Computed values

formula; space group; method; result
CoCrSi; Pnma; r²SCAN; "electron mass (along c) 3.1 m_e; electron mass (along b) 3.5 m_e; electron mass (along a) 7.7 m_e"
α-zirconium nitride iodide; -; r2SCAN+rVV10; "percent change of axes for 1 percent of volume (a) 0.09; percent change of axes for 1 percent of volume (b) 0.10; percent change of axes for 1 percent of volume (c) 0.81"